Calculated properties

We ran PET-OMat-S (machine-learned potential) on Hg2Mn3S2Te3 (R3m, No. 160) (remark: not the ground state) and found that its volume of the unit cell (hexagonal axes) is 887.0 Å³ and its number of atoms in the cell is 30.
When SnGeC8 (Cm, No. 8) is calculated with r²SCAN, the cell volume V is 170.8 Å³ and the number of formula units Z is 2.
We ran PBEsol on silver sulfide (Ag4S3) (R-3m, No. 166) and found that its unit-cell volume (hexagonal axes) is 377.2 Å³ and its number of atoms in the cell is 21.
When copper manganese oxide (Cu6MnO8) (Fm-3m, No. 225) is calculated with r2SCAN+U, the conventional cell volume (Z = 4) is 741.0 Å³.
When ScPd4Zn3 intermetallic (R-3m, No. 166) is calculated with r²SCAN, the unit-cell volume (hexagonal axes, Z = 3) is 355.4 Å³ and the volume per atom is 14.81 Å³.
We ran rigid-ion Morse (force field) on Ba2TiSi2O8 (P4bm, No. 100) and found that its cell volume V (Z = 2) is 381.5 Å³.
When In3AlAs3Sb (R3m, No. 160) is calculated with r²SCAN, the cell volume (hexagonal axes) is 688.0 Å³ and the number of atoms in the cell is 24.
We ran r²SCAN on PtAg3 (Pm-3m) and found that its volume of the unit cell (4 atoms) is 66.69 Å³.